SevenNet-l3i5 (machine-learned potential) gives lanthanum diarsenide [#65] (remark: doubtful: it relaxed to a cell whose proportions differ from the given one's by over 8%) a cell volume V (Z = 4) of 294.8 Å³. r2SCAN+SOC predicts that intermetallic SrMgAl4 [#191] has a cell volume V of 134.6 Å³ and a number of atoms in the cell of 6.